At the r²SCAN level, Sc<sub>4</sub>NBrCl<sub>4</sub> (No. 12) shows an energy above the ground-state hull of 30 meV/atom, a cohesive energy of the solid of 4.79 eV per atom, a N(E<sub>F</sub>) of 0.07 per eV per atom, a band value of the electronic specific heat coefficient of 1.6 mJ/(mol K²) and a ρ<sub>calc</sub> of 3.45 g/cm^3. According to r²SCAN, Au<sub>6</sub>Zr<sub>2</sub>Sc (No. 12) has an energy above the ground-state hull of 47 meV/atom, a cohesive energy of the solid of 4.67 eV per atom, a N(E<sub>F</sub>) of 0.36 per eV per atom, a band value of the electronic specific heat coefficient of 7.65 mJ/(mol K²), a ρ<sub>calc</sub> of 13.83 g/cm^3 and an E<sub>form</sub> (SOC) of -0.705 eV per atom. At the r²SCAN level, PdNi<sub>3</sub>Ti<sub>2</sub>ZrAs<sub>4</sub> (No. 6) shows an energy above the ground-state hull of 49 meV/atom, a cohesive energy of the solid of 4.82 eV per atom, a N(E<sub>F</sub>) of 0.19 per eV per atom, a band value of the electronic specific heat coefficient of 5.0 mJ/(mol K²) and a ρ<sub>calc</sub> of 7.40 g/cm^3. According to r²SCAN, In<sub>4</sub>La<sub>3</sub> (No. 63) has an energy above the ground-state hull of 66 meV/atom, a cohesive energy of the solid of 3.66 eV per atom, a N(E<sub>F</sub>) of 0.59 per eV per atom, a band value of the electronic specific heat coefficient of 9.80 mJ/(mol K²) and a ρ<sub>calc</sub> of 6.70 g/cm^3. According to r²SCAN, Zn<sub>3</sub>CuTa<sub>2</sub> (No. 194) has an energy above the ground-state hull of 40 meV/atom, a cohesive energy of the solid of 4.13 eV per atom, a N(E<sub>F</sub>) of 0.82 per eV per atom, a band value of the electronic specific heat coefficient of 11.52 mJ/(mol K²), a ρ<sub>calc</sub> of 12.05 g/cm^3 and an E<sub>form</sub> (SOC) of -0.098 eV per atom. At the r²SCAN level, PtPdMnSc (No. 216) shows an energy above the ground-state hull of 45 meV/atom, a cohesive energy of the solid of 5.15 eV per atom, a N(E<sub>F</sub>) of 0.51 per eV per atom, a band value of the electronic specific heat coefficient of 4.80 mJ/(mol K²), a ρ<sub>calc</sub> of 10.19 g/cm^3 and an E<sub>form</sub> (SOC) of -0.874 eV per atom. According to r²SCAN, Al<sub>3</sub>MgSr<sub>2</sub> (No. 166) has an energy above the ground-state hull of 29 meV/atom, a cohesive energy of the solid of 2.90 eV per atom, a N(E<sub>F</sub>) of 0.52 per eV per atom, a band value of the electronic specific heat coefficient of 7.44 mJ/(mol K²) and a ρ<sub>calc</sub> of 3.09 g/cm^3. According to r²SCAN, TiRuIrIn (F-43m) has an energy above the ground-state hull of 0.0 meV/atom, a cohesive energy of the solid of 5.75 eV per atom, a N(E<sub>F</sub>) of 0.06 per eV per atom, a band value of the electronic specific heat coefficient of 0.60 mJ/(mol K²), a ρ<sub>calc</sub> of 12.23 g/cm^3 and an E<sub>form</sub> (SOC) of -0.619 eV per atom. According to r²SCAN, Ga<sub>2</sub>InAuLa (No. 44) has an energy above the ground-state hull of 12 meV/atom, a cohesive energy of the solid of 3.77 eV per atom, a N(E<sub>F</sub>) of 0.26 per eV per atom, a band value of the electronic specific heat coefficient of 3.05 mJ/(mol K²), a ρ<sub>calc</sub> of 8.85 g/cm^3 and an E<sub>form</sub> (SOC) of -0.696 eV per atom. At the r²SCAN+rVV10 level, VPdTe<sub>6</sub> (No. 2) shows an energy above the ground-state hull of 120 meV/atom, a cohesive energy of the solid of 3.27 eV per atom, a N(E<sub>F</sub>) of 0.41 per eV per atom, a band value of the electronic specific heat coefficient of 7.76 mJ/(mol K²), a ρ<sub>calc</sub> of 7.06 g/cm^3 and an E<sub>form</sub> (SOC) of -0.216 eV per atom. According to r²SCAN, Zr6RuSb2 (P-62m) has an energy above the ground-state hull of 7 meV/atom, a cohesive energy of the solid of 5.72 eV per atom, a N(E<sub>F</sub>) of 0.96 per eV per atom, a band value of the electronic specific heat coefficient of 20.34 mJ/(mol K²), a ρ<sub>calc</sub> of 7.56 g/cm^3 and an E<sub>form</sub> (SOC) of -0.658 eV per atom. At the r²SCAN level, NdCo2P2 (I4/mmm) shows an energy above the ground-state hull of 0.0 meV/atom, a N(E<sub>F</sub>) of 0.37 per eV per atom, a band value of the electronic specific heat coefficient of 4.40 mJ/(mol K²), a ρ<sub>calc</sub> of 7.26 g/cm^3 and a total mag. moment w/o 4f contribution of 1.74 μB per formula unit. At the r²SCAN+rVV10 level, La3Sb2P (Fddd) shows an energy above the ground-state hull of 32 meV/atom, a cohesive energy of the solid of 5.23 eV per atom, a N(E<sub>F</sub>) of 0.07 per eV per atom, a band value of the electronic specific heat coefficient of 0.96 mJ/(mol K²), a ρ<sub>calc</sub> of 5.92 g/cm^3 and an E<sub>form</sub> (SOC) of -1.592 eV per atom. At the r²SCAN level, La3RuIn (P21/m) shows an energy above the ground-state hull of 50 meV/atom, a cohesive energy of the solid of 4.55 eV per atom, a N(E<sub>F</sub>) of 0.71 per eV per atom, a band value of the electronic specific heat coefficient of 8.35 mJ/(mol K²) and a ρ<sub>calc</sub> of 6.93 g/cm^3. At the r²SCAN level, AlTa<sub>3</sub>N (No. 63) shows an energy above the ground-state hull of 74 meV/atom, a cohesive energy of the solid of 7.14 eV per atom, a N(E<sub>F</sub>) of 0.42 per eV per atom, a band value of the electronic specific heat coefficient of 5.00 mJ/(mol K²), a ρ<sub>calc</sub> of 13.44 g/cm^3 and an E<sub>form</sub> (SOC) of -0.697 eV per atom. At the r²SCAN level, Mo<sub>2</sub>NbTa<sub>2</sub> (No. 12) shows an energy above the ground-state hull of 29 meV/atom, a cohesive energy of the solid of 6.85 eV per atom, a N(E<sub>F</sub>) of 0.74 per eV per atom, a band value of the electronic specific heat coefficient of 8.75 mJ/(mol K²), a ρ<sub>calc</sub> of 12.66 g/cm^3 and an E<sub>form</sub> (SOC) of -0.136 eV per atom. At the r²SCAN+rVV10 level, Y<sub>3</sub>Te<sub>2</sub>S (No. 139) shows an energy above the ground-state hull of 94 meV/atom, a cohesive energy of the solid of 5.27 eV per atom, a N(E<sub>F</sub>) of 0.39 per eV per atom, a band value of the electronic specific heat coefficient of 5.52 mJ/(mol K²), a ρ<sub>calc</sub> of 5.79 g/cm^3 and an E<sub>form</sub> (SOC) of -1.748 eV per atom. At the r²SCAN level, Pt<sub>3</sub>Co<sub>4</sub> (No. 139) shows an energy above the ground-state hull of 71 meV/atom, a cohesive energy of the solid of 5.20 eV per atom, a N(E<sub>F</sub>) of 0.76 per eV per atom, a band value of the electronic specific heat coefficient of 12.60 mJ/(mol K²), a ρ<sub>calc</sub> of 15.13 g/cm^3 and an E<sub>form</sub> (SOC) of -0.053 eV per atom. According to r²SCAN, AlMnSc<sub>2</sub>C (No. 123) has an energy above the ground-state hull of 4 meV/atom, a cohesive energy of the solid of 5.04 eV per atom, a N(E<sub>F</sub>) of 0.27 per eV per atom, a band value of the electronic specific heat coefficient of 3.20 mJ/(mol K²) and a ρ<sub>calc</sub> of 3.80 g/cm^3. According to r²SCAN, Ta4CS5 (C2/m) has an energy above the ground-state hull of 45 meV/atom, a cohesive energy of the solid of 6.53 eV per atom, a N(E<sub>F</sub>) of 0.16 per eV per atom, a band value of the electronic specific heat coefficient of 3.8 mJ/(mol K²), a ρ<sub>calc</sub> of 8.63 g/cm^3 and an E<sub>form</sub> (SOC) of -1.100 eV per atom. At the r²SCAN level, Ga<sub>2</sub>Pt<sub>3</sub>As (No. 63) shows an energy above the ground-state hull of 71 meV/atom, a cohesive energy of the solid of 4.84 eV per atom, a N(E<sub>F</sub>) of 0.39 per eV per atom, a band value of the electronic specific heat coefficient of 5.52 mJ/(mol K²), a ρ<sub>calc</sub> of 12.92 g/cm^3 and an E<sub>form</sub> (SOC) of -0.544 eV per atom. At the r²SCAN level, Ga<sub>4</sub>Au<sub>3</sub>Cu<sub>7</sub> (No. 12) shows an energy above the ground-state hull of 58 meV/atom, a cohesive energy of the solid of 3.56 eV per atom, a N(E<sub>F</sub>) of 0.28 per eV per atom, a band value of the electronic specific heat coefficient of 9.1 mJ/(mol K²), a ρ<sub>calc</sub> of 11.14 g/cm^3 and an E<sub>form</sub> (SOC) of -0.079 eV per atom. According to r²SCAN+rVV10, K4Np3VS8 (R-3m) has an energy above the ground-state hull of 20 meV/atom, a cohesive energy of the solid of 4.78 eV per atom, a N(E<sub>F</sub>) of 0.20 per eV per atom, a band value of the electronic specific heat coefficient of 7.7 mJ/(mol K²), a ρ<sub>calc</sub> of 4.83 g/cm^3 and an E<sub>form</sub> (SOC) of -1.758 eV per atom. According to r²SCAN, Rh2SnAs (Pmn21) has an energy above the ground-state hull of 48 meV/atom, a cohesive energy of the solid of 4.78 eV per atom, a N(E<sub>F</sub>) of 0.19 per eV per atom, a band value of the electronic specific heat coefficient of 1.84 mJ/(mol K²), a ρ<sub>calc</sub> of 9.80 g/cm^3 and an E<sub>form</sub> (SOC) of -0.527 eV per atom.